Calculated properties

According to r²SCANh, Zn$_{16}$ReP$_{7}$N$_{24}$ (#6) has a crystal density of 5.81 g/cm^3.
According to vdW-DF3-opt1, RbBrF$_{2}$ (#166) (-1.5% biaxial strain in the (0001) plane) has a volume of 26 Å³/atom.
According to r2SCAN meta-GGA, Li3CuO3 (P42/mnm) has a volume of 10 Å³/atom.
According to r²SCAN+rVV10, CH7CuN9 (C2/c) has a number of electrons in occupied 3d states per Cu atom of 9.3, a barycentre of the filled part of the Cu 3d band referenced to the valence band edge E$_{v}$ of -2.80 eV, a number of electrons in occupied 2p states per C atom of 2.0, a barycentre of the filled part of the C 2p band referenced to the valence band edge E$_{v}$ of -5.98 eV, a number of electrons in occupied 2p states per N atom of 3.3 and a barycentre of the filled part of the N 2p band referenced to the valence band edge E$_{v}$ of -5.43 eV.
According to r2SCAN meta-GGA, Ba$_{3}$Ag$_{2}$Ga$_{9}$ (#71) has an Im ε$_{inter}$ at ħω = 3 eV of 14 and an Im ε$_{inter}$ at ħω = 5 eV of 4.9.
At the HSE06 hybrid DFT level, TaRhNiCu (I-4m2) shows an electronic density of states near the Fermi level (within about 0.2 eV) of 0.365 states/eV per atom and an average band velocity magnitude at E$_{F}$ of 5.890 10⁵ m/s.
According to r²SCAN+rVV10, PtSe$_{4}$ (#14) (at 600 K) (remark: metallic, and in good metals electrons carry most of the heat; the lattice part leaves out scattering by electrons, so may be too high) has an intragrain lattice thermal conductivity along a for a grain size of 100 nm of 0.44 W/m·K, a κ$_{L}$ along b in a single 100 nm grain of 3.0 W/m·K and an intragrain lattice thermal conductivity along c for a grain size of 100 nm of 2.3 W/m·K.
According to r²SCAN + spin-orbit coupling, Cu$_{3}$VTeS$_{3}$ (#160) (remark: The undoped crystal's own electrons and holes change the coefficient by 10 μV/K or more up to 10¹⁸ per cm³ at 900 K, and the second set's often at heavier doping and lower temperature too. Those values hang on the gap, and on giving electrons and holes the same relaxation time. r2SCAN usually makes a gap too narrow. HSE06 gives these bands a gap of 1.56 eV) has an a-axis Seebeck coefficient α$_{a}$ (undoped, T = 600 K) of 487 μV/K, an a-axis Seebeck coefficient α$_{a}$ (undoped, T = 900 K) of 401 μV/K, an intrinsic c-axis thermopower at 600 K of 492 μV/K and an intrinsic c-axis thermopower at 900 K of 376 μV/K.